Computed values

ordered AlSb0.5As0.5 (I-42d) by r²SCAN+rVV10 => mean atoms-in-molecules (AIM) charge on Al 1.95 e, mean atoms-in-molecules (AIM) charge on Sb -1.84 e, mean atoms-in-molecules (AIM) charge on As -2.07 e
Sr2TaN3 (C2/c), electrons by HSE06 with spin–orbit coupling => thermoelectric power (TEP) at 900 K with doping of 1e+18 per cubic centimetre -769 μV K⁻¹, thermoelectric power (TEP) at 900 K with doping of 1e+19 per cubic centimetre -570 μV K⁻¹, thermoelectric power (TEP) at 900 K with doping of 1e+20 per cubic centimetre -373 μV K⁻¹, thermoelectric power (TEP) at 900 K with doping of 1e+21 per cubic centimetre -180 μV K⁻¹
orthorhombic-I ZrO2 (Pbca) by Boltzmann equation in r²SCAN => coherence fraction κ_C/(κ_P + κ_C) at room temperature from r2SCAN BTE calculations 6.04 %, κ_ph anisotropy (most conductive over least conductive direction) at room temperature in r2SCAN 1.3, lowest directional κ_L at room temperature (r2SCAN) 9.40 W/m-K, mode-averaged phonon linewidth normalized by frequency at room temperature with the r2SCAN meta-GGA 1.7 %, directionally averaged lattice thermal conductivity κ_L at room temperature from the r2SCAN phonon BTE 10.87 W/m-K [lab value: ZrO2 (phase not stated): thermal conductivity 2.1 W/(m K) (ceramic, 298 K)]
MoTe3 (P21/c) by r²SCAN+rVV10 => E_exf 22.0 meV/Å², energy per atom required to isolate a layer from the bulk 85 meV/atom, monolayer ionization potential 4.90 eV
Y2Zr (C2/m) by r2SCAN => Zr–Zr nearest-neighbor distance 3.15 Å, Y–Y nearest-neighbor distance 3.25 Å, first-neighbor distance r(Y–Zr) 3.31 Å
inverse spinel NiAl2O4 (Imma) by HSE06 => calculated minimum vertical gap between the valence and conduction bands 5.06 eV
Pr2Sn2O5S2 (I4/mmm), at the lattice parameters of Pr2Ti2O5S2 by HISS => max. atomic spin moment m_s 1.922 μB
Sr2FeO3 (Immm) by r²SCAN+U => 1D u_rms(Sr) at 0 K 0.038 Å, 1D u_rms(Fe) at 0 K 0.040 Å, 1D u_rms(O) at 0 K 0.061 Å
La2GeI2 (P-3m1), at a temperature of 300 K by r²SCAN+rVV10 => lattice component of thermal conductivity (κ_l) 3.4 W/m-K, isotopically pure lattice thermal conductivity 3.4 W/m-K, phonon thermal conductivity κ_ph in grains of size 100 nm 2.3 W/m-K, lattice thermal diffusivity 3.1 mm²/s, heat capacity at constant volume (C_v) 1.08 MJ/(m³ K), heat-capacity-weighted relative anharmonic linewidth (% of phonon frequency) 1.2
ZrTeS4, neutral Zr-on-Te antisite defect (Zr_Te) in a sheet, 36 atoms/cell by TM => valence band maximum below the vacuum level 6.2 eV
Sn2TeSe6 (C2/m), Se-on-Sn antisite defect (Se_Sn), Δμ at the growth limit of lowest defect ΔH_f by r²SCAN+rVV10 with HSE06 band edges (remark: further charges may be stable) => defect formation energy E^f for a mid-gap Fermi level 0.62 eV
Cu2TeBr (P4mm) by r2SCAN => density ρ 5.69 g/cc, formation energy ΔE_cp relative to the most competing phases 13 meV/atom, E_coh 3.07 eV atom⁻¹, DOS at E_F 0.28 per eV per atom
GaNbS2 (P-6m2) by r2SCAN => interband ε_2 averaged over 800–2500 nm 26
RbK2AlF6 (P21/c) by r2SCAN => hole effective mass m_h* at 2° from the (001) normal 12 m_0, effective hole mass parallel to b 22 m_0, m_h* (2° from a) 36 m_0
NbO2F (Cmcm) by r2SCAN => B_0 96 GPa [lab value: NbO2F (Pm-3m): bulk modulus 24.8 GPa]
ZnTe (P42/mnm) by PBEsol => total (electronic + ionic) dielectric constant 11 [lab value: ZnTe (cubic, F-43m): static permittivity 10.4 (300 K)]
BeCdSe2 (P-4m2), +1% biaxial (001) strain at constant perpendicular cell length by PBEsol => calculated electronic band gap 1.4 eV
MnPd7 (Cmmm) by r²SCAN with spin–orbit coupling => μ₀H_a 0.84 T, magnetic hardness parameter √(K/(μ₀M_s²)) 0.80, BH_max limit 83 kJ/m³, spin magnetization μ₀M 0.65 T
U4As3N4 (Amm2) by r2SCAN => mean atoms-in-molecules (AIM) charge on U 2.16 e, mean atoms-in-molecules (AIM) charge on As -0.89 e, mean atoms-in-molecules (AIM) charge on N -1.50 e
CsAgIrCl6 (P312) by r2SCAN => bandwidth of spin-wave excitations 110 meV
TiO2 (112) [I41/amd] on top of trigonal CaSb2O6 (10-12) by r²SCAN+rVV10 => work of separation per unit area 1.13 J/m², shortest interfacial contact distance 1.80 Å, interface dipole -0.120 eV
Mn2Fe21B6 (Fm-3m) by r2SCAN => maximum phonon frequency 607 cm^-1, average phonon frequency 281 cm^-1, Θ_D from the first moment of the phonon DOS 538 K, largest gap in the phonon spectrum 162 cm^-1, E_ZPE 52.2 meV/atom, mass-specific isochoric heat capacity at 298 K 0.452 kJ/(kg K)
Ag2In2Ga (C2/m) by r2SCAN => ω_p 7.17 eV, Fermi-surface rms average of v_F 11.3 ×10⁵ m/s, resistivity–mean free path product (ρλ) 11.5 ×10⁻¹⁶ Ω m², minimum unscreened plasma frequency 6.78 eV, maximum Drude plasma frequency 7.57 eV, product of bulk resistivity and mean free path (ρ_0λ) along the optimal axis 10.8 ×10⁻¹⁶ Ω m²
CsCl-type RhBe by r2SCAN => 11 component of the elastic stiffness tensor in Voigt notation 406 GPa, 12 component of the elastic stiffness tensor in Voigt notation 136 GPa, 44 component of the elastic stiffness tensor in Voigt notation 100 GPa